{"formula": "tetragonal Heusler SnFeRh2", "xc": "r2SCAN meta-GGA", "rigidity modulus [GPa]": 84, "elastic modulus (E) [GPa]": 222}
{"formula": "CuPt2W", "sg": "P4/mmm, no. 123", "xc": "r2SCAN meta-GGA", "tungsten 5d density of states at the Fermi energy per eV per tungsten atom": 0.78, "platinum 5d density of states at the Fermi energy per eV per platinum atom": 0.37, "copper 3d density of states at the Fermi energy per eV per copper atom": 0.13}
{"formula": "IrNbTi3", "sg": "P-1, no. 2", "xc": "r2SCAN meta-GGA", "electric field gradient (EFG) Vzz at niobium nuclei [×10²¹ V/m²]": -5.19, "niobium electric field gradient (EFG) asymmetry parameter": 0.56, "absolute value of the nuclear quadrupole coupling constant of niobium [MHz]": 40.1, "highest nuclear quadrupole resonance frequency of niobium [MHz]": 6.52}
{"formula": "calcium tungstate", "sg": "R-3m, no. 166", "xc": "PBEsol+U", "calculated band gap [eV]": 1.9}
{"formula": "Cd2YbSb2", "sg": "P-3m1, no. 164", "xc": "r²SCAN+rVV10", "rigidity modulus [GPa]": 21.0, "elastic modulus (E) [GPa]": 55.1, "Poisson's ratio": 0.31, "D_calc [g/cc]": 7.65, "bulk modulus B [GPa]": 48.9, "universal elastic anisotropy index": 0.16}
{"formula": "Cm(CO3)F", "sg": "P-62m, no. 189", "xc": "r2SCAN meta-GGA", "total moment μ_tot [μB per formula unit]": 0.00}
{"formula": "amorphous Fe74B15W11", "xc": "r2SCAN meta-GGA", "remark": "a learned potential made the glass", "material density [g/cc]": 9.23}
{"formula": "AlRhCo2", "sg": "P4/mmm, no. 123", "xc": "HISS", "calculated band gap [eV]": 0.0}
{"formula": "V2MgO4", "sg": "I4_1/a, no. 88", "case": "Mg 2p core level, reference: magnesium, in space group 194", "xc": "r2SCAN meta-GGA", "binding energy relative to the valence band maximum [eV]": 49.96, "core-level shift [eV]": 0.46, "initial-state component of the XPS chemical shift [eV]": -1.45, "BE shift due to core-hole screening [eV]": 1.90}
{"formula": "vanadium pentoxide", "sg": "Fdd2, no. 43", "case": "CB electrons", "xc": "HSE06 with spin–orbit coupling", "Seebeck coefficient S at T = 900 K and doping concentration 1e+18 cm⁻³ [uV/K]": -788, "Seebeck coefficient S at T = 900 K and doping concentration 1e+19 cm⁻³ [uV/K]": -590, "Seebeck coefficient S at T = 900 K and doping concentration 1e+20 cm⁻³ [uV/K]": -392, "Seebeck coefficient S at T = 900 K and doping concentration 1e+21 cm⁻³ [uV/K]": -194}
{"formula": "rosiaite-type strontium metaantimonate", "case": "neutral Sb vacancy, Sb-rich conditions", "xc": "r2SCAN meta-GGA", "unrelaxed defect formation energy [eV]": 13.76, "Δμ_tot [μ_B]": 1}
{"formula": "tetragonal NaNbO3", "sg": "P4/mbm", "measured": "NaNbO3 (orthorhombic, Pbcm): density 4.55 g/cm³", "xc": "r2SCAN meta-GGA", "D_calc [g/cc]": 4.58, "energy relative to the most stable decomposition products [meV per atom]": 15, "cohesive energy Ec [eV atom⁻¹]": 5.93}
{"formula": "VZr2HfN4", "sg": "P3m1, no. 156", "xc": "r2SCAN meta-GGA", "electronic density of states near the Fermi level (within about 0.2 eV) [states/eV per atom]": 0.511}
{"formula": "Ca5NbN5", "sg": "Cm", "xc": "r2SCAN meta-GGA", "compression modulus [GPa]": 93}
{"formula": "BiNaTe2", "sg": "Fd-3m, no. 227", "xc": "r2SCAN meta-GGA", "ε∞": 12.02}
{"formula": "AgMgVO4", "sg": "Pnma", "case": "electrons", "xc": "r²SCAN with spin–orbit coupling", "max. power factor/τ (T = 300 K) [×10¹⁰ W/(m K² s)]": 10, "max. power factor/τ (T = 600 K) [×10¹⁰ W/(m K² s)]": 14, "max. power factor/τ (T = 900 K) [×10¹⁰ W/(m K² s)]": 13}
{"formula": "NiPd6Co2", "sg": "Fmmm, no. 69", "case": "(001) in-plane biaxial strain of +1.5%", "xc": "r2SCAN meta-GGA", "average volume per atom [Å³ per atom]": 14}
{"formula": "AlGa3N4", "sg": "Cm, no. 8", "case": "Ga vacancy, 2a site at (0.25, 0, 0.58)", "xc": "r²SCAN with HSE06 band edges", "zero-phonon transition energy for electron capture by the q = 0 defect [eV]": 2.12, "lattice relaxation energy for electron capture by the 0 charge state [eV]": 0.44, "⟨ħω⟩ (e⁻ capture, initial q = 0) [meV]": 60, "lower bound to the Huang-Rhys S factor for electron capture at a centre in charge state 0": 7.4, "classical energy barrier to non-radiative electron capture by the defect in charge state 0 [eV]": 1.59, "emission peak energy for radiative electron capture in charge state 0 [eV]": 1.68}
{"formula": "Cu2ZnSiTe2S2", "sg": "Fmm2", "case": "temperature: 300", "xc": "Boltzmann equation in r²SCAN", "orientation-averaged phonon thermal conductivity at 300 K from r²SCAN Boltzmann transport calculations [W/(m·K)]": 4.83, "lowest directional κL at 300 K (r2SCAN) [W/(m·K)]": 4.06, "r2SCAN anisotropy ratio (max/min) of the lattice thermal conductivity κL at 300 K": 1.37, "r2SCAN average phonon linewidth-to-frequency ratio at 300 K [%]": 2.8, "off-diagonal share of the lattice thermal conductivity at 300 K from r2SCAN Boltzmann transport [%]": 1.89}
{"formula": "I-42d CuInSe2(110) on P-4m2 AlInAs2(112) [zincblende (110)], fit 2", "xc": "r²SCAN+rVV10", "remark": "not checked against measurements", "valence-band edge of the film above that of the substrate [eV]": 0.28, "conduction-band edge of the film above that of the substrate [eV]": -0.84}
{"formula": "LiCdSI", "sg": "R3m", "xc": "r²SCAN+rVV10", "calculated min. direct gap [eV]": 2.17, "calculated E_gap with SO coupling [eV]": 2.04}
{"formula": "(010) HgCdMg2Se4 surface", "sg": "Cm, no. 8", "case": "6.4 Å slab", "xc": "HSE06 hybrid DFT", "surface ionization potential (IP) [eV]": 6.3}
{"formula": "Zn12Rh5Sr2", "sg": "R-3m, no. 166", "xc": "r2SCAN meta-GGA", "interband part of Im ε(ω) at a photon energy of 0.5 eV": 111, "interband part of Im ε(ω) at a photon energy of 0.75 eV": 57, "interband part of Im ε(ω) at a photon energy of 1 eV": 34, "interband part of Im ε(ω) at a photon energy of 1.25 eV": 30, "interband part of Im ε(ω) at a photon energy of 1.5 eV": 24, "interband part of Im ε(ω) at a photon energy of 2 eV": 16}
{"formula": "AgYCaSe3", "sg": "C2/m, no. 12", "xc": "r2SCAN meta-GGA", "effective hole mass parallel to b [m_0]": 0.22, "hole effective mass at 2° from the c axis [m_0]": 0.78, "hole effective mass mh* at 2° from the (100) normal [m_0]": 10}
{"formula": "FeRbTe2", "sg": "C2/c, no. 15", "xc": "r²SCAN+rVV10", "electric field gradient (EFG) Vzz at rubidium nuclei [×10²¹ V/m²]": 1.13, "rubidium electric field gradient (EFG) asymmetry parameter": 0.35, "absolute value of the nuclear quadrupole coupling constant of rubidium [MHz]": 3.63, "highest nuclear quadrupole resonance frequency of rubidium [MHz]": 1.85, "electric field gradient (EFG) Vzz at iron nuclei [×10²¹ V/m²]": -0.86, "iron electric field gradient (EFG) asymmetry parameter": 0.00}
{"formula": "AgCO2N6", "sg": "P2/c", "xc": "r2SCAN meta-GGA", "calculated band gap [eV]": 2.3}
{"formula": "InHfSe2", "sg": "R3m", "xc": "r²SCAN+rVV10", "Fermi-level density of states [per eV per atom]": 0.43}
{"formula": "(0001) Cu3YS3 surface", "sg": "R-3, no. 148", "xc": "r2SCAN meta-GGA", "surface energy σ [J/m²]": 0.4}
{"formula": "orthorhombic YF3(010) deposited on monoclinic Ba2TiO4(10-1)", "xc": "r²SCAN+rVV10", "interfacial work of separation [J/m²]": 1.08, "minimum atom–atom distance between film and substrate [Å]": 2.14, "interface dipole potential [eV]": 1.63}
{"formula": "IrYLaGe2", "sg": "C2/m, no. 12", "xc": "r2SCAN meta-GGA", "calculated band gap [eV]": 0.0}
{"formula": "InPt6Te10", "sg": "P6_3/mmc, no. 194", "case": "without spin polarization", "xc": "r²SCAN+rVV10", "calculated band gap [eV]": 0.0}
{"formula": "Sb2S2Se", "sg": "R-3m, no. 166", "case": "under 1.5 GPa pressure", "xc": "HSE06+D3(BJ)", "average volume per atom [Å³ per atom]": 23}